[PBEsol] La1 P1 Se1 Y1 [R3m]: volume of the unit cell (hexagonal axes, 12 atoms) = 296.5 Å³
[r²SCAN+U] Ca1 Ni1 O6 Te1 [P312]: volume of the unit cell (Z = 1) = 109.4 Å³
[r2SCAN] strontium calcium lanthanum nitride (SrCaLaN2) [P3m1]: volume of the unit cell (5 atoms) = 118.1 Å³
[SG4] magnesium zinc selenide (MgZnSe2) [Pmc2_1]: volume of the unit cell = 193.6 Å³, number of formula units Z = 2
[r²SCAN+U] cadmium manganite [Fddd]: volume of the unit cell (Z = 8) = 672.0 Å³
[PBE] PtZnSn2 intermetallic [P-3m1]: volume of the unit cell = 87.40 Å³, number of formula units Z = 1
[PBEsol] HfTiSi2 [R-3m]: volume of the unit cell (hexagonal axes) = 205.7 Å³, number of formula units Z = 3
[r2SCAN] TlPbO3 [R-3]: volume of the unit cell (hexagonal axes, Z = 6) = 455.1 Å³, volume per atom = 15.17 Å³
[PW91] iron monoantimonide [Cmcm]: volume of the unit cell (Z = 4) = 147.1 Å³, volume per atom = 18.39 Å³
[r2SCAN] lanthanum actinium chromium nitride (LaAcCrN4) [P2_1/m]: volume of the unit cell (Z = 2) = 224.3 Å³
[r²SCAN+rVV10] CH2ClI [Pna2_1] (remark: doubtful: it relaxed to a cell whose proportions differ from the given one's by over 8%): volume of the unit cell = 772.5 Å³, number of atoms in the cell = 40
[PET-OMAD-S (machine-learned potential)] titanium tungsten oxide (TiWO5) [Pmn2_1]: volume of the unit cell (Z = 2) = 183.0 Å³
[PBEsol] Co1 Ir1 Pt1 Ru1 Si8 [Pmm2]: volume of the unit cell = 174.1 Å³, number of atoms in the cell = 12, volume per atom = 14.50 Å³
[HSE06] Fe2 Ge1 O5 [P4_2/mbc]: volume of the unit cell = 355.5 Å³, number of formula units Z = 4, volume per atom = 11.11 Å³
[PBE] Er3Co13Al2 intermetallic [R-3m]: volume of the unit cell (hexagonal axes, Z = 3) = 737.6 Å³
[r2SCAN] pentatungsten trisilicide [I4/mcm]: volume of the unit cell = 457.0 Å³, number of formula units Z = 4, volume per atom = 14.28 Å³
[PBEsol] FeSi2 [P4/mmm]: volume of the unit cell (Z = 1) = 36.65 Å³, volume per atom = 12.22 Å³
[EAM (force field)] TiWAl6 intermetallic [C2/m] (remark: doubtful: it relaxed to a cell whose proportions differ from the given one's by over 8%): volume of the unit cell (Z = 2) = 269.2 Å³, volume per atom = 16.82 Å³
[PET-OMat-S+D3(BJ) (machine-learned potential)] Bi1 Sb1 Se2 Te1 [R3m]: volume of the unit cell (hexagonal axes, 15 atoms) = 437.3 Å³
[r2SCAN] iron indium germanide (Fe6InGe) [P4/mmm]: volume of the unit cell = 104.2 Å³, number of formula units Z = 1
[MACE-MPA-0 (machine-learned potential)] copper manganese antimonide (CuMnSb) [I-4m2]: volume of the unit cell = 114.2 Å³, number of atoms in the cell = 6, volume per atom = 19.04 Å³
[PBEsol+D3(BJ)] SrCaI4 [Cmmm]: volume of the unit cell (12 atoms) = 507.0 Å³
[SevenNet-l3i5 (machine-learned potential)] Cu1 F4 Sb1 [Cmmm]: volume of the unit cell = 186.3 Å³, number of atoms in the cell = 12
[PET-MAD-S 1.6 (machine-learned potential)] yttrium aluminum nitride (Y3AlN) [Cmcm]: volume of the unit cell = 443.5 Å³, number of formula units Z = 4
[r²SCAN+rVV10] thallium lead uranium sulfide (Tl2Pb2US6) [C2/m]: volume of the unit cell (22 atoms) = 635.4 Å³
[SevenNet-l3i5 (machine-learned potential)] silver pertechnetate [I4_1/a]: volume of the unit cell = 347.3 Å³, number of atoms in the cell = 24, volume per atom = 14.47 Å³
[r²SCAN+rVV10] Mg3ScNi4 intermetallic [P4/mmm]: volume of the unit cell (8 atoms) = 112.7 Å³
[SCAN+rVV10] S4 Se2 Sn2 Zr1 [Cm]: volume of the unit cell (18 atoms) = 440.6 Å³
[CHGNet 0.3.0 (machine-learned potential)] HfVO4 [P21/c]: volume of the unit cell = 262.3 Å³, number of atoms in the cell = 24, volume per atom = 10.93 Å³
[PBEsol] SrSF [C2/m]: volume of the unit cell = 227.4 Å³, number of atoms in the cell = 12
[r2SCAN] B2 Nb4 S1 Sn1 [P-6m2]: volume of the unit cell (Z = 1) = 122.6 Å³
[MACE-MPA-0 (machine-learned potential)] As1 Ga1 In1 P1 [Pmm2]: volume of the unit cell = 100.5 Å³, number of formula units Z = 1